First-principles data

CaPd2GeSi (P4/nmm, No. 129) by r2SCAN => formation energy -0.74 eV per atom
CsCuPS4 (I4/mcm, No. 140) by r²SCAN+rVV10 => formation energy -0.66 eV per atom